At the SevenNet-l3i5 (machine-learned potential) level, rutile MnF2 in P42/mnm shows a volume of the conventional unit cell of 82.75 Å³, a number of atoms in the cell of 6 and a volume per atom of 13.79 Å³.
At the DFT (r2SCAN) level, V3In in P63/mmc shows a unit cell volume of 123.6 Å³, a number of formula units Z of 2 and a volume per atom of 15.45 Å³.
At the DFT (r2SCAN) level, CsKTl2Pb2 in P4mm shows a volume of the unit cell of 240.3 Å³ and a number of formula units Z of 1.
According to DFT (r2SCAN), CoRh3 in Pm-3m has a cell volume (Z = 1) of 53.12 Å³.
According to DFT (r2SCAN), Ta2VN5 in P2_1/c has a unit cell volume (32 atoms) of 389.4 Å³.
According to DFT (r2SCAN), Rh3In6Sn in R-3m has a unit cell volume (hexagonal axes) of 1248 Å³, a number of formula units Z of 6 and a volume per atom of 20.80 Å³.
At the DFT (r2SCAN) level, delafossite AgTaN2 shows a cell volume V (hexagonal axes) of 161.6 Å³ and a number of formula units Z of 3.
At the WC level, Rb2YH5 in I4mm shows a unit cell volume (16 atoms) of 494.1 Å³.
At the hybrid DFT (HSE06) level, NaSiP3 in P-421m shows a unit cell volume of 209.1 Å³, a number of formula units Z of 2 and a volume per atom of 20.91 Å³.
At the DFT (r2SCAN) level, Cs11Ni9O20 in P1 shows a unit cell volume (40 atoms) of 911.6 Å³.
According to r²SCAN+rVV10, KAgPaSe4 in P2_1/m has a cell volume V (14 atoms) of 366.0 Å³.
According to r²SCAN+D3(BJ), NbSnReWS8 in Pmm2 has a unit cell volume (12 atoms) of 233.7 Å³ and a volume per atom of 19.48 Å³.
At the DFT (r2SCAN) level, LiMg3Pb2 in Pn-3m shows a volume of the unit cell (Z = 2) of 314.5 Å³.
At the r²SCAN+U+rVV10 level, Fe3O(HPO4)2(OH)3 in Cm shows a unit cell volume (44 atoms) of 499.8 Å³.
According to DFT (r2SCAN), Pr2O2(CN2) in P-3m1 has a unit cell volume of 113.3 Å³ and a number of formula units Z of 1.
At the DFT (r2SCAN) level, Hg4CdTe5 in I-4m2 shows a volume of the conventional unit cell of 710.9 Å³ and a number of formula units Z of 2.